Computed values

orthorhombic Ca₃Ga₂As₄ [Pnnm]
functional: DFT-r2SCAN
B0: 51 GPa

cubic Sc₄Ru₇As₆ [Im-3m]
functional: DFT-r2SCAN
B0: 183 GPa

monoclinic TiV₂S₄ [C2/m]
functional: DFT-r2SCAN
B0: 86 GPa

tetragonal Zn₄PdO₅ [P4₂/mmc]
functional: DFT-r2SCAN
B0: 156 GPa

AgVOF4 [P21/c]
functional: DFT-r2SCAN
B0: 27 GPa

Ir2Pt3 [R-3m]
functional: DFT-r2SCAN
B0: 306 GPa

orthorhombic Hf₂TiPd₃ [Cmmm]
functional: DFT-r2SCAN
B0: 148 GPa

zinc-blende AlAs [F-43m]
functional: r²SCAN+D3
B0: 78 GPa
experimental value: bulk modulus 74 GPa (zincblende)

orthorhombic perovskite NaMnF₃
functional: DFT-r2SCAN
B0: 67 GPa

AgCuCdSnS4 [I-4]
functional: DFT-PBEsol
B0: 68 GPa

Ba3GeO5 [P-43m]
functional: rigid-ion Morse (force field)
B0: 57 GPa

monoclinic Hf₄CoNiP₂ [Pm]
functional: DFT-r2SCAN
B0: 170 GPa

CuAu-I GaAlAs₂
functional: DFT-r2SCAN
B0: 74 GPa

cubic perovskite RbVF₃
functional: r²SCAN+U
B0: 75 GPa

MgNiCu2 [P4/mmm]
functional: DFT-r2SCAN
B0: 128 GPa

orthorhombic CaB₂O₄ [Pbcn]
functional: DFT-r2SCAN
B0: 84 GPa